r2SCAN gives ZnHfN2 [R-3m, No. 166] a ΔEf of -1.07 eV atom⁻¹.

HSE06 gives N on O's site in moganite (SiO2) [C2/c] (site 8f at 0.21 0.43 0.69) a (0/+1) thermodynamic transition level above the valence band edge of 1.26 eV, a (0/+1) thermodynamic transition level below the conduction band edge of 6.52 eV, a (-1/0) thermodynamic transition level above the valence band edge of 3.68 eV and a (-1/0) thermodynamic transition level below the conduction band edge of 4.09 eV.

r2SCAN gives AgGa3Al12 [P4/mmm, No. 123] a ρλ along the worst axis of 10.8 ×10⁻¹⁶ Ω m².

r2SCAN gives LiLa2RuO6 [P21/c, No. 14] a phonon cut-off frequency ν_max of 684 1/cm, a mean phonon frequency of 323 1/cm, a Debye temperature θD from the average phonon frequency of 619 K, a maximum phonon gap width Δω_max of 18 1/cm, a zero-point energy of 60.0 meV atom⁻¹ and a cv at 298 K of 0.413 J g⁻¹ K⁻¹.

r2SCAN gives Mg5PdAg6 [Immm, No. 71] a ΔEf of -0.21 eV atom⁻¹.

BEEF-vdW gives Cd2Sn2SiO8 [C2/m] (at 10 GPa) (remark: doubtful: the cells may differ in a second way, such as a distortion that only some of them made, so their differences needn't come from the stated change) a calculated energy band gap of 1.27 eV.

r2SCAN with HSE06 band edges predicts that the zinc vacancy in Zn3P2S8 [P-4n2, No. 118] (lattice site 2a (0 0 0), growth environment most favourable for its incorporation) (remark: further charges may be stable) has an energy of formation for net charge 0 with the electron chemical potential at the VBM of 1.88 eV, an energy of formation for net charge -1 with the electron chemical potential at the VBM of 2.39 eV and an energy of formation for net charge -2 with the electron chemical potential at the VBM of 3.45 eV.

r2SCAN predicts that Mn2Pd3Au4 [C2/m, No. 12] has a single-crystal elastic constant C11 of 209 GPa, a single-crystal elastic constant C12 of 132 GPa, a single-crystal elastic constant C13 of 110 GPa, a single-crystal elastic constant C22 of 190 GPa, a single-crystal elastic constant C23 of 135 GPa and a single-crystal elastic constant C33 of 215 GPa.